Computed values

formula & symmetry & theory & result \\
\hline
V$_{3}$SbTe$_{3}$ & #176 & the learned potential PET-OMATPES, at its own relaxed structure and not DFT's & mean atomic volume of the MLFF-optimized structure 26.74 A^3/atom; E$_{f}$ (MLIP energies, MLIP-relaxed geometries) -0.453 eV atom⁻¹; MLIP energy above competing phases (MLIP-relaxed structures) 46 meV per atom \\
ordered Cs$_{0.5}$Rb$_{0.5}$Au & #225 & HSE06 & computed band gap E$_{g}$ 0.8 eV \\